First-principles data

rVV10 run on zinc-blende BeTe finished: unit cell volume (8 atoms) = 185.0 Å³, volume per atom = 23.13 Å³
DFT (r2SCAN) run on MgCd₂CuO₄ (space group R3m) finished: unit cell volume (hexagonal axes, 24 atoms) = 331.7 Å³, volume per atom = 13.82 Å³
PET-OMat-S+D3(BJ) (machine-learned potential) run on Sn₂SSe₃ (space group Pmn2₁) finished: cell volume = 300.4 Å³, number of formula units Z = 2, volume per atom = 25.04 Å³
r²SCAN+U run on Fe2CrO3F3 (space group R-3) finished: unit cell volume (hexagonal axes, 108 atoms) = 1240 Å³
hybrid DFT (HSE06) run on cubic LaCuO₃ finished: unit cell volume = 56.36 Å³, number of atoms in the cell = 5, volume per atom = 11.27 Å³
PET-OMat-S (machine-learned potential) run on Co₄NiCu₂ (space group C2/m) finished: unit cell volume (14 atoms) = 155.9 Å³, volume per atom = 11.13 Å³
MACE-MPA-0 (machine-learned potential) run on La₂VMnS₆ (space group Fm3̄m) (remark: not the ground state) finished: cell volume (Z = 4) = 830.0 Å³, volume per atom = 20.75 Å³
DFT (r2SCAN) run on Sr₃AlGaAs₄ (space group C2) finished: conventional cell volume (36 atoms) = 974.4 Å³
PET-OMAD-S+D3(BJ) (machine-learned potential) run on ordered BaZr₀.₅Ti₀.₅O₃ (space group P4/mmm) finished: unit-cell volume = 133.6 Å³, number of atoms in the cell = 10
DFT-PBEsol run on LaLu₃Ni₄Sn₂ (space group Amm2) finished: volume of the unit cell (Z = 2) = 377.8 Å³
DFT (r2SCAN) run on Mg5CdPb3 (space group P3m1) finished: unit cell volume (Z = 1) = 242.1 Å³, volume per atom = 26.90 Å³
DFT (r2SCAN) run on Sr₄SiTeSe (space group I2₁2₁2₁) finished: cell volume V = 914.8 Å³, number of formula units Z = 4